Computed values

| Crystal | Symmetry | Functional | Result |
|---|---|---|---|
| tetragonal calcium magnesium gallium nitride Ca₂MgGaN | P4/mmm, No. 123 | DFT (r2SCAN) | interband ε2 (3 eV) 9.0; interband ε2 (5 eV) 3.9 |
| trigonal intermetallic Nb₂Ni₄Zn₃ | P3̄m1, No. 164 | DFT (r2SCAN) | interband ε2 (0.5 eV) 54; interband ε2 (0.75 eV) 29; interband ε2 (1 eV) 27; interband ε2 (1.25 eV) 24; interband ε2 (1.5 eV) 24; interband ε2 (2 eV) 25 |
| trigonal intermetallic Y₂CuAgGa₂ | P3m1, No. 156 | DFT (r2SCAN) | interband ε2 (3 eV) 6.7; interband ε2 (5 eV) 9.4 |
| CaAuZn3 | Cmcm | DFT (r2SCAN) | interband ε2 (0.5 eV) 102; interband ε2 (0.75 eV) 47; interband ε2 (1 eV) 36; interband ε2 (1.25 eV) 20; interband ε2 (1.5 eV) 18; interband ε2 (2 eV) 13 |
| Zr2Si2SeS | P4mm | DFT (r2SCAN) | interband ε2 (0.5 eV) 68; interband ε2 (0.75 eV) 16; interband ε2 (1 eV) 9.6; interband ε2 (1.25 eV) 14; interband ε2 (1.5 eV) 11; interband ε2 (2 eV) 12 |
| tetragonal intermetallic Ag₉InAl₂ | P4/mmm, No. 123 | DFT (r2SCAN) | interband ε2 (3 eV) 6.4; interband ε2 (5 eV) 4.1 |
| tetragonal intermetallic Ca₅MgGa₄ | P4/mmm, No. 123 | DFT (r2SCAN) | interband ε2 (0.5 eV) 41; interband ε2 (0.75 eV) 38; interband ε2 (1 eV) 23; interband ε2 (1.25 eV) 18; interband ε2 (1.5 eV) 17; interband ε2 (2 eV) 8.7 |
| orthorhombic thallium silver telluride TlAg₅Te₄ | Immm, No. 71 | r2SCAN+rVV10 | interband ε2 (3 eV) 11; interband ε2 (5 eV) 7.4 |
| tetragonal intermetallic SrIr₂Zn₂ | I4/mmm, No. 139 | DFT (r2SCAN) | interband ε2 (3 eV) 16; interband ε2 (5 eV) 5.7 |
| rhombohedral Y₈GaTe₄Se₃ | R3̄m, No. 166 | r2SCAN+rVV10 | interband ε2 (3 eV) 4.6; interband ε2 (5 eV) 8.2 |
| TlFeOsO6 | P312 | r2SCAN+U | interband ε2 (0.5 eV) 13; interband ε2 (0.75 eV) 9.7; interband ε2 (1 eV) 5.5; interband ε2 (1.25 eV) 3.3; interband ε2 (1.5 eV) 5.3; interband ε2 (2 eV) 6.4 |
| CaMgRh4 | F-43m | DFT (r2SCAN) | interband ε2 (3 eV) 11; interband ε2 (5 eV) 5.4 |
| tetragonal intermetallic Nb₂VIn | P4/mmm, No. 123 | DFT (r2SCAN) | interband ε2 (3 eV) 21; interband ε2 (5 eV) 11 |
| tetragonal intermetallic InGa₆ | P4/nbm, No. 125 | DFT (r2SCAN) | interband ε2 (3 eV) 9.2; interband ε2 (5 eV) 1.9 |
| Zr3Rh2CuAl3 | P-62m | DFT (r2SCAN) | interband ε2 (0.5 eV) 17; interband ε2 (0.75 eV) 28; interband ε2 (1 eV) 49; interband ε2 (1.25 eV) 43; interband ε2 (1.5 eV) 36; interband ε2 (2 eV) 26 |
| orthorhombic intermetallic Sc₆Ni₂In | Immm, No. 71 | DFT (r2SCAN) | interband ε2 (3 eV) 12; interband ε2 (5 eV) 6.3 |
| cubic Pt₃Sb₂S₂ | I2₁3, No. 199 | DFT (r2SCAN) | interband ε2 (3 eV) 11; interband ε2 (5 eV) 6.4 |
| La6CuIn5 | Cmmm | DFT (r2SCAN) | interband ε2 (0.5 eV) 36; interband ε2 (0.75 eV) 30; interband ε2 (1 eV) 42; interband ε2 (1.25 eV) 38; interband ε2 (1.5 eV) 29; interband ε2 (2 eV) 21 |
| orthorhombic intermetallic YAg₅Ga₇ | Imm2, No. 44 | DFT (r2SCAN) | interband ε2 (0.5 eV) 91; interband ε2 (0.75 eV) 78; interband ε2 (1 eV) 64; interband ε2 (1.25 eV) 55; interband ε2 (1.5 eV) 42; interband ε2 (2 eV) 25 |
| orthorhombic intermetallic Ba₃Mg₄Pd₄ | Immm, No. 71 | DFT (r2SCAN) | interband ε2 (3 eV) 9.8; interband ε2 (5 eV) 2.7 |
| hexagonal V₄AuC₂As | P6̄m2, No. 187 | DFT (r2SCAN) | interband ε2 (0.5 eV) 77; interband ε2 (0.75 eV) 52; interband ε2 (1 eV) 50; interband ε2 (1.25 eV) 43; interband ε2 (1.5 eV) 31; interband ε2 (2 eV) 24 |
| CaZnAl2 | Cmcm | DFT (r2SCAN) | interband ε2 (3 eV) 17; interband ε2 (5 eV) 4.0 |
| orthorhombic intermetallic WMo₂ | Cmcm, No. 63 | DFT (r2SCAN) | interband ε2 (3 eV) 24; interband ε2 (5 eV) 27 |
| Cu3TeS | P21/m | r2SCAN+rVV10 | interband ε2 (3 eV) 6.6; interband ε2 (5 eV) 7.7 |